Calculated properties

r2SCAN meta-GGA run on Zr2MnFe (P4/mmm) finished: L* = 72, a* = 1, yellowness (b*) = -2, chroma C* = 2
r2SCAN meta-GGA run on Y6Zn5Ga (Cmmm) finished: L* = 77, a* = 0.00, yellowness (b*) = -1, chroma C* = 1
r2SCAN meta-GGA run on Y4PdSe2S (P2/m) finished: L* = 62, a* = 3, yellowness (b*) = 1, chroma C* = 3
r2SCAN meta-GGA run on RhPdCuSb (F-43m) finished: L* = 72, a* = 4, yellowness (b*) = 10, chroma C* = 11
r2SCAN meta-GGA run on Y5Al3 (I4/mcm) finished: L* = 77, a* = 2, yellowness (b*) = 4, chroma C* = 4
r2SCAN meta-GGA run on BaCu2Zn (R3m) finished: L* = 82, a* = 2, yellowness (b*) = 9, chroma C* = 10
r2SCAN meta-GGA run on Zr2RuRh (P4/mmm) finished: L* = 73, a* = 4, yellowness (b*) = 3, chroma C* = 5
r2SCAN meta-GGA run on HfCuSiAs (P4/nmm) finished: L* = 74, a* = -4, yellowness (b*) = 3, chroma C* = 5
r2SCAN meta-GGA run on YScCu10 (Pmmm) finished: L* = 81, a* = 2, yellowness (b*) = 6, chroma C* = 7
r2SCAN meta-GGA run on MgCu4In (F-43m) finished: L* = 85, a* = -1, yellowness (b*) = -1, chroma C* = 2
r2SCAN meta-GGA run on Mg5PtAu2 (Pbam) finished: L* = 92, a* = -2, yellowness (b*) = 6, chroma C* = 6
r2SCAN meta-GGA run on Ca3Zn8Sn3 (Immm) finished: L* = 84, a* = 0.00, yellowness (b*) = 0.00, chroma C* = 0.00
r2SCAN meta-GGA run on MgPtAg2 (P4/mmm) finished: L* = 81, a* = 7, yellowness (b*) = 4, chroma C* = 8
r2SCAN meta-GGA run on YGa3 (P63/mmc) finished: L* = 86, a* = -1, yellowness (b*) = 1, chroma C* = 1
r2SCAN meta-GGA run on Nb2VIr (Ama2) finished: L* = 85, a* = -1, yellowness (b*) = 3, chroma C* = 4
r2SCAN meta-GGA run on Sr2Pd3Ga5 (Ibam) finished: L* = 83, a* = 0.00, yellowness (b*) = 10, chroma C* = 10
r2SCAN meta-GGA run on V6Rh12Zn (R-3) finished: L* = 87, a* = 0.00, yellowness (b*) = 0.00, chroma C* = 0.00
r2SCAN meta-GGA run on Rb3Cd4F12 (Im-3m) finished: L* = 6, a* = -2, yellowness (b*) = -14, chroma C* = 14
r2SCAN meta-GGA run on La3Ni8Zn3 (Immm) finished: L* = 80, a* = 1, yellowness (b*) = 3, chroma C* = 3
r2SCAN meta-GGA run on Au3InAl (P21/m) finished: L* = 90, a* = 0.00, yellowness (b*) = 1, chroma C* = 1
r2SCAN meta-GGA run on Sc2TiRu2 (Cmmm) finished: L* = 77, a* = 0.00, yellowness (b*) = 2, chroma C* = 2
r2SCAN meta-GGA run on Sr2Au7Ga (P-4m2) finished: L* = 80, a* = 3, yellowness (b*) = 14, chroma C* = 14
r2SCAN meta-GGA run on Pd5AgS (P4/mmm) finished: L* = 79, a* = 1, yellowness (b*) = 1, chroma C* = 1
r2SCAN+rVV10 run on CuZnTe2 (I-42d) finished: L* = 34, a* = 3, yellowness (b*) = -23, chroma C* = 23
r2SCAN+U run on cubic CdMn7O12 finished: L* = 46, a* = -3, yellowness (b*) = 1, chroma C* = 3
r2SCAN+rVV10 run on Ba2PtBi6 (P-3m1) finished: L* = 83, a* = 1, yellowness (b*) = 6, chroma C* = 6
r2SCAN meta-GGA run on LaPt3Zn2 (P6/mmm) finished: L* = 80, a* = 1, yellowness (b*) = -3, chroma C* = 4
r2SCAN meta-GGA run on Y3RhSn3Ge2 (P-62m) finished: L* = 78, a* = 3, yellowness (b*) = 3, chroma C* = 4
r2SCAN meta-GGA run on Ti3PdC (Cmcm) finished: L* = 76, a* = 4, yellowness (b*) = 8, chroma C* = 9
r2SCAN meta-GGA run on CaNi5Zn7 (Imm2) finished: L* = 81, a* = 2, yellowness (b*) = 5, chroma C* = 5
r2SCAN meta-GGA run on La3Rh4Ga4 (C2/m) finished: L* = 80, a* = -1, yellowness (b*) = 2, chroma C* = 2
r2SCAN meta-GGA run on MnRu4Al3 (Pmmm) finished: L* = 73, a* = 4, yellowness (b*) = 2, chroma C* = 4